Computed values

Q: What does DFT (r2SCAN) give for Li2AuVO2 (P-3m1)?
A: The nearest neighbours (Li–O) is 1.97 Å, the nearest neighbours (V–O) is 2.01 Å and the nearest neighbours (Li–Au) is 2.70 Å.

Task: estimate the r²SCAN+rVV10 result for Ba2InGeTe5 (Cmc21).
Answer: band centre from the Fermi level (filled shells, Ge 4s) -7.36 eV, electrons per atom (filled shells, Ge 4p) 2.2, electrons per atom (filled shells, Te 5s) 1.8, band centre from the Fermi level (filled shells, Te 5s) -10.41 eV, electrons per atom (filled shells, Te 5p) 4.7 and band centre from the Fermi level (filled shells, Te 5p) -1.77 eV

Q: What does DFT (r2SCAN) give for Sc2HfGa5 (I4mm)?
A: The elastic constant (C11) is 139 GPa, the elastic constant (C12) is 77.9 GPa, the elastic constant (C13) is 63.6 GPa, the elastic constant (C33) is 174 GPa, the elastic constant (C44) is 29.3 GPa and the elastic constant (C66) is 53.3 GPa.

Task: estimate the r²SCAN+rVV10 result for cubic antiperovskite Ba3BiN.
Answer: mean Bader basin volume (Ba) 29.2 Å³, mean Bader basin volume (Bi) 59.9 Å³ and mean Bader basin volume (N) 20.0 Å³

Q: What does DFT (r2SCAN) give for Zr3CP (Cmcm)?
A: The field gradient Vzz (C) is -0.45 ×10²¹ V/m², the field gradient's asymmetry (C) is 0.35, the field gradient Vzz (P) is -2.66 ×10²¹ V/m² and the field gradient's asymmetry (P) is 0.23.

Task: estimate the DFT (r2SCAN) result for tetragonal V2FeRu (P4/mmm, no. 123).
Answer: volume 12.8 Å³/atom

Q: What does hybrid DFT (HSE06) give for orthorhombic HgCd2Se2S (Cmc21, no. 36)?
A: The calculated least direct gap is 1.20 eV.

Task: estimate the r²SCAN+rVV10 result for orthorhombic TlAgTe(100)/cubic PbPo(111).
Answer: work of separation 0.72 J/m², shortest distance across 3.31 Å and interface dipole -0.10 eV

Q: What does DFT (r2SCAN) give for monoclinic Rh2Pt2Cu (C2/m, no. 12)?
A: The unscreened plasma energy of free electrons is 3.99 eV, the least unscreened plasma energy over polarisations is 3.91 eV, the plasmonic quality −ε1/ε2 at 633 nm is 0.94, the sunlight absorbed by an opaque piece is 22 %, the daylight through a 10 nm film is 13 % and the width of hyperbolic range is 0.00 eV.

Q: What does r²SCAN+SOC give for La3Au2Zn (P4/mmm)?
A: The volume is 26.6 Å³/atom.

Q: What does r²SCAN+rVV10 give for orthorhombic Sr3Pd4Sb4 (Immm, no. 71)?
A: The states at the Fermi level is 0.41 per eV per atom.

Q: What does DFT (r2SCAN) give for hexagonal Nd5Co21B4 (P6/mmm, no. 191)?
A: The colour CIELAB (L*) is 81, the colour CIELAB (a*) is 0.00, the colour CIELAB (b*) is 3 and the colour CIELAB (C*) is 3.

Q: What does DFT (r2SCAN) give for orthorhombic Sc3RuRh2Si3 (Amm2, no. 38)?
A: The reflectance (450 nm) is 47 %, the reflectance (550 nm) is 45 %, the reflectance (633 nm) is 49 % and the reflectance (650 nm) is 51 %.

Task: estimate the DFT (r2SCAN) result for tetragonal Zr2InGa2 (P4/mbm, no. 127).
Answer: electrons per atom (filled shells, Zr 4d) 3.1, band centre from the Fermi level (filled shells, Zr 4d) -2.19 eV, electrons per atom (filled shells, In 5s) 0.9, band centre from the Fermi level (filled shells, In 5s) -6.96 eV, electrons per atom (filled shells, In 5p) 2.2 and band centre from the Fermi level (filled shells, In 5p) -3.67 eV

Task: estimate the DFT (r2SCAN) result for monoclinic La11Cu4Si6 (C2/m, no. 12).
Answer: states at the Fermi level per eV per atom of its element (La 5d) 0.70, states at the Fermi level per eV per atom of its element (La 4f) 0.058, states at the Fermi level per eV per atom of its element (Cu 3d) 0.067 and states at the Fermi level per eV per atom of its element (Si 3p) 0.16

Task: estimate the r²SCAN with HSE06 band edges result for S incorporated on the O sublattice (S_O) in triclinic Ti2O(PO4)2 (P-1, no. 2) (Wyckoff position 2i (0.13, 0.78, 0.98), at the chemical potential limit that most favours the defect).
Answer: formation energy with Fermi level at valence band top (charge +2) -2.60 eV, formation energy with Fermi level at valence band top (charge +1) -1.15 eV and formation energy with Fermi level at valence band top (charge 0) 0.62 eV

Q: What does HSE06+D3(BJ) give for TiNbSe4 (P2/m) (-1% biaxial strain in the (001) plane)?
A: The density of states within about 0.2 eV of the Fermi level is 0.355 states/eV per atom, the energy relative to the unstrained cell is 2.177 meV/atom and the mean in-plane stress, positive in tension is -1.716 GPa.

Q: What does DFT (r2SCAN) give for orthorhombic Nb3GaC (Cmcm, no. 63)?
A: The highest phonon energy is 84 meV.

Q: What does DFT (r2SCAN) give for Rh5Sn3 (Cmmm)?
A: The shear modulus is 81.0 GPa, the Young's modulus is 213 GPa, the Poisson ratio is 0.32, the density is 11.3 g/cm³, the hydrostatic bulk modulus is 192 GPa and the universal anisotropy index is 0.13.

Q: What does r²SCAN+rVV10 give for rhombohedral Bi4Se3(0001)/orthorhombic SrCaSn(001) (remark: this method failed a lab check: work of separation)?
A: The work of separation is 1.26 J/m².

Task: estimate the DFT (r2SCAN) result for trigonal Ti3VIn2C2 (P3m1, no. 156).
Answer: electrons per atom (filled shells, In 5p) 2.3, band centre from the Fermi level (filled shells, In 5p) -3.09 eV, electrons per atom (filled shells, C 2p) 3.4 and band centre from the Fermi level (filled shells, C 2p) -3.83 eV

Task: estimate the r²SCAN with spin–orbit coupling result for electron carriers in monoclinic Sr2PdZrO6 (P21/c, no. 14).
Answer: Seebeck coefficient at 900 K (doping 1e+18 per cm³) -730 μV/K, Seebeck coefficient at 900 K (doping 1e+19 per cm³) -532 μV/K, Seebeck coefficient at 900 K (doping 1e+20 per cm³) -334 μV/K and Seebeck coefficient at 900 K (doping 1e+21 per cm³) -140 μV/K

Task: estimate the r²SCAN+D4 result for trigonal TeAs2 (P-3m1, no. 164).
Answer: volume 24.9 Å³/atom

Task: estimate the rev-vdW-DF2 result for monoclinic PbSiC (Cm, no. 8) (remark: doubtful: it includes the strain energy of another functional's geometry).
Answer: formation energy 0.63 eV/atom